| Compound | Space group | System | Functional | Remark | Result |
|---|---|---|---|---|---|
| BaBi2O6 | P-31m | Co on Bi's site, in equilibrium with the phases into which the crystal would decompose | r²SCAN with HSE06 band edges | further charges may be stable | formation energy E_f of the defect with charge +1 for a Fermi level at the top of the valence band 0.26 eV; formation energy E_f of the defect with charge 0 for a Fermi level at the top of the valence band 1.42 eV; formation energy E_f of the defect with charge -1 for a Fermi level at the top of the valence band 3.56 eV; formation energy E_f of the defect with charge -2 for a Fermi level at the top of the valence band 6.84 eV |
| YAG (Al5O12Y3) | - | aluminum vacancy defect, 24d site (0.38, 0, 0.25), growth conditions most favorable to the defect | r²SCAN with HSE06 band edges | - | formation energy E_f of the defect with charge +3 for a Fermi level at the top of the valence band 1.02 eV; formation energy E_f of the defect with charge +2 for a Fermi level at the top of the valence band 1.99 eV; formation energy E_f of the defect with charge +1 for a Fermi level at the top of the valence band 3.41 eV; formation energy E_f of the defect with charge -2 for a Fermi level at the top of the valence band 9.58 eV; formation energy E_f of the defect with charge -3 for a Fermi level at the top of the valence band 12.59 eV |
| o-P2Si | No. 55 | carbon-on-phosphorus substitution, Wyckoff position 4h (0.04, 0.88, 0.5), at the chemical potential limit most favourable to the defect | r²SCAN+rVV10 with HSE06 band edges | - | formation energy E_f of the defect with charge +1 for a Fermi level at the top of the valence band 2.57 eV; formation energy E_f of the defect with charge 0 for a Fermi level at the top of the valence band 1.95 eV; formation energy E_f of the defect with charge -1 for a Fermi level at the top of the valence band 2.66 eV |
| anorpiment (As2S3) | - | selenium-on-arsenic substitution, Wyckoff position 2i (0.06, 0.14, 0.33), at the chemical potential limit that most favours the defect | r²SCAN+rVV10 with HSE06 band edges | - | formation energy E_f of the defect with charge +1 for a Fermi level at the top of the valence band 0.26 eV; formation energy E_f of the defect with charge 0 for a Fermi level at the top of the valence band 1.30 eV; formation energy E_f of the defect with charge -1 for a Fermi level at the top of the valence band 2.54 eV |
| Ta2Sb2S7 | Imm2 | As on S's site, site 4d at 0 0.31 0.18, in the growth that favours it most | r²SCAN+rVV10 with HSE06 band edges | - | formation energy E_f of the defect with charge 0 for a Fermi level at the top of the valence band 0.53 eV; formation energy E_f of the defect with charge -1 for a Fermi level at the top of the valence band 0.61 eV |
| AgGaS4Si | No. 82 | nitrogen-on-sulfur substitution, at the chemical potential limit most favorable to the defect | r²SCAN with HSE06 band edges | further charges may be stable | formation energy E_f of the defect with charge +2 for a Fermi level at the top of the valence band 3.29 eV; formation energy E_f of the defect with charge +1 for a Fermi level at the top of the valence band 3.71 eV; formation energy E_f of the defect with charge 0 for a Fermi level at the top of the valence band 2.89 eV; formation energy E_f of the defect with charge -1 for a Fermi level at the top of the valence band 3.84 eV |
| Bi2O6PdZr | No. 5 | oxygen vacancy defect, Wyckoff 4c, x = 0.09, y = 0.2, z = 0.3, in the chemical potential limit that most favors the defect | r²SCAN with HSE06 band edges | further charges may be stable | formation energy E_f of the defect with charge +2 for a Fermi level at the top of the valence band -1.17 eV; formation energy E_f of the defect with charge +1 for a Fermi level at the top of the valence band 0.39 eV; formation energy E_f of the defect with charge 0 for a Fermi level at the top of the valence band 1.79 eV |
| Nd2Ti2O5S2 | I4/mmm | N on S's site, in the growth that favours it most | r²SCAN with HSE06 band edges | further charges may be stable | formation energy E_f of the defect with charge 0 for a Fermi level at the top of the valence band 3.34 eV; formation energy E_f of the defect with charge -1 for a Fermi level at the top of the valence band 3.55 eV |
| 4H-SZn | No. 186 | phosphorus-on-sulfur substitution, at (0, 0, 0.19) on Wyckoff site 2a, growth optimized to form this defect | r²SCAN with HSE06 band edges | - | formation energy E_f of the defect with charge +3 for a Fermi level at the top of the valence band 1.42 eV; formation energy E_f of the defect with charge +2 for a Fermi level at the top of the valence band 0.99 eV; formation energy E_f of the defect with charge +1 for a Fermi level at the top of the valence band 1.10 eV; formation energy E_f of the defect with charge 0 for a Fermi level at the top of the valence band 1.34 eV; formation energy E_f of the defect with charge -1 for a Fermi level at the top of the valence band 2.31 eV |
| O2Zr | No. 137 | rhodium-on-zirconium substitution, at the chemical potential limit most favorable to the defect | r²SCAN with HSE06 band edges | further charges may be stable | formation energy E_f of the defect with charge +1 for a Fermi level at the top of the valence band 0.21 eV; formation energy E_f of the defect with charge 0 for a Fermi level at the top of the valence band 1.93 eV; formation energy E_f of the defect with charge -1 for a Fermi level at the top of the valence band 4.67 eV; formation energy E_f of the defect with charge -2 for a Fermi level at the top of the valence band 8.76 eV; formation energy E_f of the defect with charge -3 for a Fermi level at the top of the valence band 12.11 eV |
| ecandrewsite (O3TiZn) | - | chlorine-on-oxygen substitution, at the chemical potential limit most favorable to the defect | r²SCAN with HSE06 band edges | further charges may be stable | formation energy E_f of the defect with charge 0 for a Fermi level at the top of the valence band 2.66 eV |
| BiSiTe3 | No. 162 | nitrogen-on-tellurium substitution, at the chemical potential limit most favorable to the defect | r²SCAN+rVV10 with HSE06 band edges | - | formation energy E_f of the defect with charge 0 for a Fermi level at the top of the valence band 3.70 eV; formation energy E_f of the defect with charge -1 for a Fermi level at the top of the valence band 3.72 eV |
| BiZn2VO6 | P-1 | O vacancy, site 2i at 0.44 0.62 0.19, in the growth that favours it most | r²SCAN with HSE06 band edges | - | formation energy E_f of the defect with charge +2 for a Fermi level at the top of the valence band -3.68 eV; formation energy E_f of the defect with charge +1 for a Fermi level at the top of the valence band -0.98 eV |
| Ba2HN | No. 166 | potassium-on-barium substitution, at the chemical potential limit most favorable to the defect | r²SCAN with HSE06 band edges | - | formation energy E_f of the defect with charge 0 for a Fermi level at the top of the valence band 1.40 eV; formation energy E_f of the defect with charge -1 for a Fermi level at the top of the valence band 2.03 eV |
| BaS3Sn | No. 62 | vanadium-on-tin substitution, at the chemical potential limit most favorable to the defect | r²SCAN+rVV10 with HSE06 band edges | - | formation energy E_f of the defect with charge +1 for a Fermi level at the top of the valence band -0.09 eV; formation energy E_f of the defect with charge 0 for a Fermi level at the top of the valence band 0.44 eV; formation energy E_f of the defect with charge -1 for a Fermi level at the top of the valence band 1.61 eV; formation energy E_f of the defect with charge -2 for a Fermi level at the top of the valence band 3.49 eV |
| Ga3O14SbSi2Sr3 | No. 150 | magnesium-on-gallium substitution, at the chemical potential limit most favorable to the defect | r²SCAN with HSE06 band edges | further charges may be stable | formation energy E_f of the defect with charge 0 for a Fermi level at the top of the valence band 1.49 eV; formation energy E_f of the defect with charge -1 for a Fermi level at the top of the valence band 3.21 eV |
| Cu2In2S3Te | No. 5 | indium vacancy defect, at the chemical potential limit most favorable to the defect | r²SCAN with HSE06 band edges | - | formation energy E_f of the defect with charge +1 for a Fermi level at the top of the valence band 2.74 eV; formation energy E_f of the defect with charge -3 for a Fermi level at the top of the valence band 4.32 eV |
| Cu2MgSiS4 | Pmn21 | Co on Mg's site, in the growth that favours it most | r²SCAN with HSE06 band edges | - | formation energy E_f of the defect with charge +1 for a Fermi level at the top of the valence band 0.27 eV; formation energy E_f of the defect with charge 0 for a Fermi level at the top of the valence band 0.03 eV; formation energy E_f of the defect with charge -1 for a Fermi level at the top of the valence band 1.94 eV; formation energy E_f of the defect with charge -2 for a Fermi level at the top of the valence band 5.52 eV |
| SnB4O7 | Pmn21 | interstitial O, in the growth that favours it most | r²SCAN with HSE06 band edges | further charges may be stable | formation energy E_f of the defect with charge +2 for a Fermi level at the top of the valence band 4.46 eV; formation energy E_f of the defect with charge +1 for a Fermi level at the top of the valence band 3.72 eV; formation energy E_f of the defect with charge 0 for a Fermi level at the top of the valence band 4.14 eV; formation energy E_f of the defect with charge -1 for a Fermi level at the top of the valence band 6.92 eV; formation energy E_f of the defect with charge -2 for a Fermi level at the top of the valence band 9.54 eV |
| Ga7N8Sc | No. 8 | zirconium-on-scandium substitution, at the chemical potential limit most favorable to the defect | r²SCAN with HSE06 band edges | further charges may be stable | formation energy E_f of the defect with charge +1 for a Fermi level at the top of the valence band -1.87 eV; formation energy E_f of the defect with charge 0 for a Fermi level at the top of the valence band 1.49 eV |
| M-type LuO4Ta | No. 15 | magnesium-on-lutetium substitution, at the chemical potential limit most favorable to the defect | r²SCAN with HSE06 band edges | - | formation energy E_f of the defect with charge 0 for a Fermi level at the top of the valence band 2.49 eV; formation energy E_f of the defect with charge -1 for a Fermi level at the top of the valence band 3.29 eV |
| Si | - | silver at an interstitial site, at the chemical potential limit most favorable to the defect | r²SCAN with HSE06 band edges | - | formation energy E_f of the defect with charge +1 for a Fermi level at the top of the valence band 1.85 eV; formation energy E_f of the defect with charge 0 for a Fermi level at the top of the valence band 2.97 eV |
| AsCdPSi | No. 24 | arsenic vacancy defect, at the chemical potential limit most favorable to the defect | r²SCAN with HSE06 band edges | further charges may be stable | formation energy E_f of the defect with charge -3 for a Fermi level at the top of the valence band 7.18 eV |
| MgZn2O3 | Imm2 | Zn vacancy, in the growth that favours it most | r²SCAN with HSE06 band edges | - | formation energy E_f of the defect with charge +2 for a Fermi level at the top of the valence band 4.40 eV; formation energy E_f of the defect with charge -1 for a Fermi level at the top of the valence band 5.45 eV; formation energy E_f of the defect with charge -2 for a Fermi level at the top of the valence band 7.66 eV |
| P5Y | No. 11 | germanium-on-phosphorus substitution, Wyckoff position 4f (0.38, 0.59, 0.05), growth conditions most favorable for the defect | r²SCAN with HSE06 band edges | - | formation energy E_f of the defect with charge 0 for a Fermi level at the top of the valence band 1.57 eV; formation energy E_f of the defect with charge -1 for a Fermi level at the top of the valence band 1.63 eV |
| O6Sc2W | No. 136 | scandium interstitial, at the chemical potential limit most favorable to the defect | r²SCAN with HSE06 band edges | further charges may be stable | formation energy E_f of the defect with charge +3 for a Fermi level at the top of the valence band -5.46 eV; formation energy E_f of the defect with charge +2 for a Fermi level at the top of the valence band -2.51 eV; formation energy E_f of the defect with charge +1 for a Fermi level at the top of the valence band 0.93 eV |
| C | No. 227 | substitutional copper atom, at the chemical potential limit most favorable to the defect | r²SCAN with HSE06 band edges | - | formation energy E_f of the defect with charge +2 for a Fermi level at the top of the valence band 7.83 eV; formation energy E_f of the defect with charge +1 for a Fermi level at the top of the valence band 8.11 eV; formation energy E_f of the defect with charge 0 for a Fermi level at the top of the valence band 9.53 eV; formation energy E_f of the defect with charge -1 for a Fermi level at the top of the valence band 12.08 eV; formation energy E_f of the defect with charge -2 for a Fermi level at the top of the valence band 16.23 eV; formation energy E_f of the defect with charge -3 for a Fermi level at the top of the valence band 22.25 eV |
| AgAl2CuSe4 | No. 121 | aluminum vacancy defect, at the chemical potential limit most favorable to the defect | r²SCAN with HSE06 band edges | further charges may be stable | formation energy E_f of the defect with charge -3 for a Fermi level at the top of the valence band 4.32 eV |
| Se3TeZn4 | No. 160 | aluminum-on-zinc substitution, at (0, 0, 0) on Wyckoff site 3a, growth optimized to form this defect | r²SCAN+rVV10 with HSE06 band edges | - | formation energy E_f of the defect with charge +1 for a Fermi level at the top of the valence band -0.61 eV; formation energy E_f of the defect with charge 0 for a Fermi level at the top of the valence band 0.89 eV |
| Mg2N3V | No. 36 | carbon-on-nitrogen substitution, at (0, 0.36, 0.13) on Wyckoff site 4a, growth optimized to form this defect | r²SCAN with HSE06 band edges | - | formation energy E_f of the defect with charge +2 for a Fermi level at the top of the valence band 1.02 eV; formation energy E_f of the defect with charge 0 for a Fermi level at the top of the valence band 2.36 eV; formation energy E_f of the defect with charge -1 for a Fermi level at the top of the valence band 3.70 eV |
| GaK6Na3Sb4 | No. 194 | oxygen-on-antimony substitution, Wyckoff position 6h (0.48, 0.96, 0.25), at the chemical potential limit most favourable to the defect | r²SCAN+rVV10 with HSE06 band edges | - | formation energy E_f of the defect with charge +1 for a Fermi level at the top of the valence band 0.97 eV |
| Be2S3Zn | No. 43 | antisite beryllium on the zinc sublattice, at the chemical potential limit most favorable to the defect | r²SCAN with HSE06 band edges | - | formation energy E_f of the defect with charge +2 for a Fermi level at the top of the valence band 0.82 eV; formation energy E_f of the defect with charge 0 for a Fermi level at the top of the valence band 0.02 eV; formation energy E_f of the defect with charge -2 for a Fermi level at the top of the valence band 8.76 eV |